First-principles data

With DFT (PBE), we obtain for AlBN2 (space group P-4m2, tetragonal) a unit cell volume of 65.18 Å³ and a number of atoms in the cell of 8.
Calculations on Ca2PtZn (space group Amm2) with DFT (r2SCAN) yield a unit-cell volume of 194.9 Å³ and a number of formula units Z of 2.
With DFT (r2SCAN), we obtain for InCdRh (space group Fddd, orthorhombic) a cell volume (48 atoms) of 946.1 Å³ and a volume per atom of 19.71 Å³.
With DFT (r2SCAN), we obtain for Ga6ScMg (space group P4/mmm, tetragonal) a cell volume (Z = 1) of 138.3 Å³.
Calculations on Zn3Mg11Sm2 (space group P4/mmm, tetragonal) with DFT (r2SCAN) yield a volume of the conventional unit cell (16 atoms) of 352.5 Å³ and a volume per atom of 22.03 Å³.
Calculations on ZrHf (space group P-6m2, hexagonal) with DFT (PBEsol) yield a conventional cell volume of 44.03 Å³ and a number of formula units Z of 1.
Calculations on Sn4CuAuPd (space group P2/m, monoclinic) with DFT (PBEsol) yield a cell volume V (14 atoms) of 299.2 Å³ and a volume per atom of 21.37 Å³.
With DFT (PBE), we obtain for Bi2SnTe4 (space group I-4m2, tetragonal) a unit cell volume (14 atoms) of 503.7 Å³.
With DFT (PBEsol), we obtain for SnLi2Rb2O4 (space group C2/m, monoclinic) a cell volume V (Z = 2) of 242.6 Å³ and a volume per atom of 13.48 Å³.
Calculations on In4Cu (space group Im-3m, cubic) with hybrid DFT (HSE06) yield a unit-cell volume of 246.8 Å³, a number of formula units Z of 2 and a volume per atom of 24.68 Å³.
With mBEEF, we obtain for TiYB4 (space group Immm, orthorhombic) a unit cell volume (Z = 2) of 123.2 Å³.
With optB88-vdW, we obtain for BaSrHf2O6 (space group Fm-3m) a conventional cell volume of 577.9 Å³ and a number of formula units Z of 4.
Calculations on GaIn2TeSe2 (space group P3m1, trigonal) with rVV10 yield a unit cell volume of 371.5 Å³, a number of atoms in the cell of 12 and a volume per atom of 30.96 Å³.
Calculations on anatase-type SnO2 (space group I41/amd) with rigid-ion Morse (force field) yield a volume of the unit cell (12 atoms) of 158.7 Å³.
Calculations on CoNiCu (space group I4mm) with MACE-MPA-0 (machine-learned potential) yield a cell volume V (6 atoms) of 67.84 Å³.
With PET-OMat-S (machine-learned potential), we obtain for Al6Ag2NiPt (space group Amm2, orthorhombic) a volume of the conventional unit cell (Z = 2) of 307.7 Å³.
Calculations on CsCuGeF6 (space group P312) with DFT (PBEsol) yield a cell volume V (Z = 1) of 164.1 Å³.
Calculations on beta-TeI (space group C2/m) with r²SCAN+rVV10 yield a unit cell volume (Z = 8) of 633.6 Å³.
Calculations on Ga2AgZr (space group P4/mmm, tetragonal) with DFT (r2SCAN) yield a unit-cell volume (Z = 1) of 70.03 Å³.
With DFT (PBE), we obtain for SnGe (space group F-43m) a unit cell volume of 244.6 Å³ and a number of atoms in the cell of 8.
With DFT (PBEsol), we obtain for V2SnGe (space group Pmmm) a unit cell volume of 62.80 Å³ and a number of formula units Z of 1.
Calculations on γ-In2S3 (space group P-3m1) with optB86b-vdW yield a volume of the unit cell (5 atoms) of 114.3 Å³.
Calculations on strontium titanium trioxide (SrTiO3) (space group P4mm, tetragonal) with DFT (PBEsol) yield a unit cell volume (5 atoms) of 59.06 Å³ and a volume per atom of 11.81 Å³.
Calculations on RhAs (space group Pnma) with PET-OMAD-S (machine-learned potential) yield a cell volume V of 122.7 Å³ and a number of formula units Z of 4.
Calculations on HfZrN2 (space group C2/m) with WC yield a unit-cell volume of 187.5 Å³ and a number of formula units Z of 4.
With MACE-MPA-0 (machine-learned potential), we obtain for dimagnesium titanate (Mg2TiO4) (space group P-3m1, trigonal) a conventional cell volume of 164.1 Å³ and a number of formula units Z of 2.
With MACE-MPA-0 (machine-learned potential), we obtain for CrZrSi4C6 (space group Pmm2, orthorhombic) a unit-cell volume (Z = 1) of 135.6 Å³.
With DFT-LDA, we obtain for LiBiOS (space group P4/nmm, tetragonal) a unit cell volume (8 atoms) of 124.5 Å³.
Calculations on Mo2Cs3Br9 (space group P-3m1, trigonal) with r²SCAN+U yield a unit cell volume (14 atoms) of 485.9 Å³.
With DFT (r2SCAN), we obtain for 4H-Si (space group P63/mmc) a cell volume V (8 atoms) of 161.2 Å³.
With r²SCAN+rVV10, we obtain for In5AuTe8 (space group P-42m, tetragonal) a volume of the unit cell of 486.5 Å³ and a number of formula units Z of 1.
With PET-OMat-S (machine-learned potential), we obtain for Al3In2BN6 (space group R3, rhombohedral) a conventional cell volume (hexagonal axes) of 427.9 Å³, a number of formula units Z of 3 and a volume per atom of 11.89 Å³.